Computed values

r²SCAN+rVV10 gives W2S (P4/nmm, #129) a unit cell volume of 97.82 Å³ and a number of atoms in the cell of 6.

PW91 gives Nb2TiRe (P2/m, #10) a unit cell volume of 66.98 Å³ and a number of formula units Z of 1.

HSE06 hybrid DFT predicts that BeGaAlTe4 (I-4) has a unit cell volume (Z = 2) of 404.0 Å³ and a volume per atom of 28.86 Å³.

DFT (PBEsol) gives Zn3Sc2O6 (R3m, #160) a unit cell volume (hexagonal axes, Z = 3) of 397.6 Å³ and a volume per atom of 12.05 Å³.

DFT (PBEsol) gives Sc3RhSi3 (Pnma, #62) a unit cell volume (28 atoms) of 467.9 Å³ and a volume per atom of 16.71 Å³.

r2SCAN meta-GGA predicts that Ba4Ag2O (P21/m, #11) has a unit cell volume of 556.9 Å³ and a number of formula units Z of 2.

PET-OMat-S (machine-learned potential) predicts that Cd4Hg2SSe5 (P3m1, #156) has a unit cell volume of 354.8 Å³ and a number of atoms in the cell of 12.

HSE06+D3 predicts that arsenic triselenide (Pnma, #62) has a unit cell volume (20 atoms) of 493.1 Å³.

PET-OMAD-S (machine-learned potential) predicts that Pt2SSe (P-4m2) has a unit cell volume of 79.05 Å³, a number of atoms in the cell of 4 and a volume per atom of 19.76 Å³.

DFT (PBEsol) predicts that KNaNb2Se6 (Pmm2, #25) has a unit cell volume of 258.5 Å³, a number of formula units Z of 1 and a volume per atom of 25.85 Å³.

r2SCAN meta-GGA predicts that Sr2LaFe2O7 (I4/mmm) has a unit cell volume (Z = 2) of 302.9 Å³.

r2SCAN meta-GGA predicts that TlCd3(CO3)4 (R32, #155) has a unit cell volume (hexagonal axes) of 741.0 Å³, a number of atoms in the cell of 60 and a volume per atom of 12.35 Å³.